Compound; Symmetry; Case; Theory; Volume [Å³/atom]
C9H10N4O2S; P-1; -; r2SCAN+rVV10; 9
AuSbTe3; P-1; -; r2SCAN+rVV10; 29
NaNiSbO4; Imma; -; r2SCAN meta-GGA; 12
IrSCl; P3m1; -; r2SCAN+D3(BJ); 19
TaW3B4; Pmm2; -; r2SCAN meta-GGA; 11
Mo0.733W0.267B; Cmcm; random solid solution; r2SCAN meta-GGA; 10
V5Ni; P2/m; +1% biaxial strain in the (001) plane; MEAM (force field); 13
Mg6Te5Se; C2/m; -3.6% [010] uniaxial strain; HSE06 hybrid DFT; 25
Pb3MgO; Pm-3m; -; DFT-LDA; 24
Cs2AlU3O12; R-3m; -; r2SCAN meta-GGA; 17
CsGeH3; P21/m; -; r2SCAN+rVV10; 21
Ca2ScCu4Ge3; P-4m2; -; SCAN+rVV10; 18